Simulation summary

formula	space group	functional	remark	result
tetragonal Fe2CoB2	#127	r2SCAN, harmonic	-	upper bound over lower bound of the lowest forbidden phonon frequency range (DFT-r2SCAN, 1 if there is none) 1.48; E_ZPE (r2SCAN) 66.7 meV atom⁻¹; DFT (r2SCAN) vibrational entropy at T = 298 K 86.5 J/(mol K)
Nb6AuAl	Pm-3	r2SCAN	-	convex hull distance ΔE_hull 20 meV atom⁻¹; atomization energy per atom 5.88 eV atom⁻¹; N(EF) 1.35 per eV per atom; band-structure Sommerfeld coefficient γ_band 25.44 mJ/(mol K²); volumetric mass density 9.22 g/cm³; formation energy with SOC -0.201 eV atom⁻¹
TiNb3C4	Cmmm	PBEsol+DMFT at 600 K with a fixed double counting	-	DMFT magnetic-ion character of the band-edge states (lesser of the two edge values, 0 if there is no gap or a broad band defines it) 0.00 %; electronic heat capacity coefficient by DMFT 8 mJ/(mol K²)
orthorhombic Y3Cu5	#63	r2SCAN, quasi-harmonic to first order, at constant pressure, with the electrons' part, if any	-	r2SCAN-calculated heat capacity Cp at 300 K 200.8 J/(mol K)
hexagonal Ca3Ag3SbAs2	#189	r2SCAN	-	convex hull distance ΔE_hull 0.0 meV atom⁻¹; atomization energy per atom 3.45 eV atom⁻¹; N(EF) 0.003 per eV per atom; band-structure Sommerfeld coefficient γ_band 0.072 mJ/(mol K²); volumetric mass density 5.88 g/cm³; formation energy with SOC -0.874 eV atom⁻¹
amorphous In43Ge22Sn19Si16 oxide	-	r2SCAN+rVV10	a learned potential made the glass	lattice vibrational entropy at 300 K 2.36 k_B per atom; zero point energy EZP 74.0 meV atom⁻¹
Nb3CrAl2C2	P3m1	PBEsol+DMFT	-	Sommerfeld parameter γ 8.272 mJ/(mol K²)
Rb2AgBrF8	Immm	r2SCAN	-	vibrational entropy S_vib at T = 50 K 61 J/(mol K); vibrational entropy S_vib at T = 100 K 155 J/(mol K); vibrational entropy S_vib at T = 200 K 295 J/(mol K); vibrational entropy S_vib at T = 298 K 395 J/(mol K); vibrational entropy S_vib at T = 600 K 590 J/(mol K); vibrational entropy S_vib at T = 1000 K 739 J/(mol K)